Calculated properties

compound  symmetry  functional  result
NbScBa$_2$Se$_6$  Fm$\bar{3}$m, no. 225  PBEsol  cell volume V (40 atoms) 1067 Å³
O (oxygen)  C2/m, no. 12  rev-vdW-DF2  cell volume V 189.8 Å³; number of atoms in the cell 16
rhombohedral ZIS  R3m, no. 160  r2SCAN+rVV10  cell volume V (hexagonal axes) 476.9 Å³; number of atoms in the cell 21
NbCsN$_2$  Fd$\bar{3}$m, no. 227  r2SCAN  cell volume V (Z = 8) 703.5 Å³
Cd$_2$Na$_2$RbCsO$_4$  C2, no. 5  SevenNet-0 (machine-learned potential)  cell volume V 387.2 Å³; number of formula units Z 2; volume per atom 19.36 Å³
Nb$_4$W  C2/m, no. 12  PBEsol  cell volume V 170.3 Å³; number of atoms in the cell 10; volume per atom 17.03 Å³
RuW  P$\bar{6}$m2, no. 187  r2SCAN  cell volume V 29.43 Å³; number of formula units Z 1
GaIn$_2$P$_3$  I$\bar{4}$m2, no. 119  vdW-DF2  cell volume V 322.7 Å³; number of atoms in the cell 12